SnBaLi2S4 (I-42m)
functional: r²SCAN
unit cell volume (Z = 2): 383.7 Å³
volume per atom: 23.98 Å³

Mg4HgS3Se2 (Imm2)
functional: PET-MAD-S 1.6 (machine-learned potential)
cell volume V: 495.9 Å³
number of formula units Z: 2

Ag6RbCsTe3S (Cm)
functional: HISS+SOC
cell volume V: 895.4 Å³
number of formula units Z: 2
volume per atom: 37.31 Å³

In2Pt2Sr (I4/mmm)
functional: LDA
unit-cell volume: 220.7 Å³
number of formula units Z: 2
volume per atom: 22.07 Å³

Hf2Pt2ZnHg (P-1)
functional: r²SCAN
unit cell volume: 107.4 Å³
number of formula units Z: 1

Mn3Ta3Sb2 (Pmm2)
functional: GGA-PBE
cell volume: 133.3 Å³
number of atoms in the cell: 8

W5Ti4Ta (P4/mmm)
functional: HSE
cell volume: 160.1 Å³
number of atoms in the cell: 10

LaAu2AgGa2 (P-3m1)
functional: r²SCAN
unit cell volume (6 atoms): 123.4 Å³

Ba4AuSn11O16 (P1)
functional: r²SCAN
unit cell volume: 630.7 Å³
number of atoms in the cell: 32

SnAg2BaS4 (I222)
functional: GGA-PBE
cell volume: 419.5 Å³
number of formula units Z: 2

Ca2Pd2Au3 (C2/m)
functional: r²SCAN+SOC
cell volume (Z = 2): 281.8 Å³

Ca5Sn3 (P63/mcm)
functional: r²SCAN
cell volume: 516.5 Å³
number of atoms in the cell: 16